First-principles data

According to PBEsol, CaRh3InGe [P-6m2] (remark: doubtful) has a N(E) within ~0.2 eV of E$_{F}$ of 0.680 states/eV per atom. According to r2SCAN+rVV10, MoV2S6 [R-3] (+0.8% uniaxial strain along [11-20]) has a N(E) within ~0.2 eV of E$_{F}$ of 0.583 states/eV per atom, an energy relative to the unstrained structure of 0.618 meV/atom and a uniaxial stress σ (positive in tension) of 1.300 GPa. At the HISS level, the ZrGaSe(100) surface [P4/nmm] (3.7 Å thick) shows a N(E) within ~0.2 eV of E$_{F}$ of 0.365 states/eV per atom. At the r2SCAN level, La3Tl4Sn2 [C2/m] shows a N(E) within ~0.2 eV of E$_{F}$ of 0.305 states/eV per atom.